| crystal | space group | theory | result |
|---|---|---|---|
| BiO6RuSr2 | P21/c | r2SCAN | magnitude of e²qQ/h at the Bi site 43.2 MHz; position of the highest-frequency peak in the bismuth NQR spectrum 7.13 MHz; Ru-site V_zz 0.73 ×10²¹ V/m²; Ru quadrupolar asymmetry parameter η_Q 0.67; magnitude of e²qQ/h at the Ru site 8.10 MHz; position of the highest-frequency peak in the ruthenium NQR spectrum 2.26 MHz |
| Ca2P3Sr3 | P63/mcm | r²SCAN+rVV10 | magnitude of e²qQ/h at the Ca site 0.322 MHz; position of the highest-frequency peak in the calcium NQR spectrum 0.069 MHz; P-site V_zz -3.00 ×10²¹ V/m²; P quadrupolar asymmetry parameter η_Q 0.05 |
| Ga2Ti8V | Immm | r2SCAN | magnitude of e²qQ/h at the Ga site 10.3 MHz; position of the highest-frequency peak in the gallium NQR spectrum 5.64 MHz |
| HfTi2NiPd3As4 | Pm | r2SCAN | magnitude of e²qQ/h at the Ni site 13.4 MHz; position of the highest-frequency peak in the nickel NQR spectrum 6.73 MHz |
| BaF11Ta2 | Ibam | r2SCAN | magnitude of e²qQ/h at the Ta site 2057 MHz; position of the highest-frequency peak in the tantalum NQR spectrum 412 MHz |
| AuCoSc2 | P4/mmm | r2SCAN | magnitude of e²qQ/h at the Co site 24.0 MHz; position of the highest-frequency peak in the cobalt NQR spectrum 5.15 MHz |
| C15H8Cl5NO | P-1 | r²SCAN+rVV10 | magnitude of e²qQ/h at the N site 4.01 MHz; position of the highest-frequency peak in the nitrogen NQR spectrum 3.10 MHz |
| Li2Na2O6Os | P-31m | r2SCAN | magnitude of e²qQ/h at the Li site 0.036 MHz; position of the highest-frequency peak in the lithium NQR spectrum 0.018 MHz; O-site V_zz 2.50 ×10²¹ V/m²; O quadrupolar asymmetry parameter η_Q 0.38; magnitude of e²qQ/h at the O site 1.55 MHz; position of the highest-frequency peak in the oxygen NQR spectrum 0.452 MHz |
| AsSb2Te3Y6 | C2/m | r²SCAN+rVV10 | magnitude of e²qQ/h at the As site 14.9 MHz; position of the highest-frequency peak in the arsenic NQR spectrum 7.50 MHz |
| CsRb2AlS3 | C2/m | r²SCAN+rVV10 | magnitude of e²qQ/h at the Al site 6.99 MHz; position of the highest-frequency peak in the aluminum NQR spectrum 1.99 MHz |
| B2GdRu2 | Fddd | r2SCAN | magnitude of e²qQ/h at the Ru site 125 MHz; position of the highest-frequency peak in the ruthenium NQR spectrum 35.0 MHz; B-site V_zz -1.19 ×10²¹ V/m²; B quadrupolar asymmetry parameter η_Q 0.62; magnitude of e²qQ/h at the B site 1.17 MHz; position of the highest-frequency peak in the boron NQR spectrum 0.620 MHz |
| LaO6PtSr2 | P21/c | r2SCAN | magnitude of e²qQ/h at the La site 23.3 MHz; position of the highest-frequency peak in the lanthanum NQR spectrum 4.86 MHz |
| MgMoO6Po | P21212 | r²SCAN+rVV10 | magnitude of e²qQ/h at the Mo site 6.24 MHz; position of the highest-frequency peak in the molybdenum NQR spectrum 1.85 MHz; Po-site V_zz 81.9 ×10²¹ V/m²; Po quadrupolar asymmetry parameter η_Q 0.95 |
| CrNbO6Ta | P42nm | r²SCAN+U | magnitude of e²qQ/h at the Ta site 641 MHz; position of the highest-frequency peak in the tantalum NQR spectrum 137 MHz; Nb-site V_zz 5.63 ×10²¹ V/m²; Nb quadrupolar asymmetry parameter η_Q 0.70; magnitude of e²qQ/h at the Nb site 43.6 MHz; position of the highest-frequency peak in the niobium NQR spectrum 6.97 MHz |
| Cs2ZrGe3O9 | P63/m | r2SCAN | magnitude of e²qQ/h at the Zr site 12.6 MHz; position of the highest-frequency peak in the zirconium NQR spectrum 3.77 MHz; Ge-site V_zz -8.53 ×10²¹ V/m²; Ge quadrupolar asymmetry parameter η_Q 0.98; magnitude of e²qQ/h at the Ge site 40.4 MHz; position of the highest-frequency peak in the germanium NQR spectrum 6.18 MHz |